| compound | space group | case | theory | remark | result |
|---|---|---|---|---|---|
| Ba3MnGe4Sb2 | Cmcm, No. 63 | - | r²SCAN | - | formation energy from the elements -0.63 eV/atom |
| Mg2Zn3SeS4 | I-4m2 | Zn vacancy, site 2a at 0 0 0 | r²SCAN with HSE06 band edges | further charges may be stable | number of singly occupied orbitals in the +4 charge state 0.00; number of singly occupied orbitals in the +2 charge state 0.00; number of singly occupied orbitals in the 0 charge state 0.00; number of singly occupied orbitals in the -1 charge state 1; number of singly occupied orbitals in the -2 charge state 0.00 |
| Sr2IrSn6 | Amm2, No. 38 | - | r²SCAN | - | formation energy from the elements -0.41 eV/atom |
| CaF2 | Pnma | Y on Ca's site, in the growth that favours it most | r²SCAN with HSE06 band edges | - | defect formation energy at mid-gap -2.41 eV |
| Al3PSb2 | Imm2, No. 44 | (001) in-plane biaxial strain of +3% | PBEsol | - | cell volume per atom 26.7 Å³/atom |
| Hf2AgIn | P4/mmm, No. 123 | - | r²SCAN | - | D(E_F) with spin-orbit interaction 0.72 per eV per atom |
| Zr5H8 | I4/m | - | r²SCAN | - | colour parameter L* 75; CIE 1976 a* coordinate 1; CIELAB b* 4; C*_ab 4 |
| BaNiSi2 | Pmmn, No. 59 | - | r²SCAN | - | modulus of rigidity (G) 30.8 GPa; E 80.6 GPa; Poisson's ratio 0.31; density ρ 5.06 g cm⁻³; bulk modulus under hydrostatic loading 69.2 GPa; universal anisotropy 6.6 |
| Ta5B3 | Cmcm, No. 63 | - | r²SCAN | - | density ρ 14.95 g cm⁻³; decomposition energy (negative if stable) 26 meV per atom; cohesive energy 7.96 eV/atom; D(E_F) 0.35 per eV per atom |
| CaLaN | P4/nmm, No. 129 | - | r²SCAN+rVV10 | - | interband contribution to ε_2 at 3 eV 4.7; interband contribution to ε_2 at 5 eV 4.2 |
| Sr2CaMoO6 | C2/m | - | r²SCAN | - | b-axis electron effective mass 0.78 m₀; electron effective mass along a direction 7° from [001] 1.0 m₀; CB effective mass m_e* at 7° from the a* direction 3.5 m₀ |
| CaCo2Si2 | I4/mmm, No. 139 | +3% axial strain in the [110] direction | HSE06 | - | computed energy gap 0.00 eV |